Simulation summary

At the r2SCAN+rVV10 level, ML MoTe2/Sn (100) shows an energy per unit area to separate the interface into unrelaxed slabs of 0.408 J/m^2, an interfacial separation d_int of 3.463 Å and a contact work function of 4.136 eV.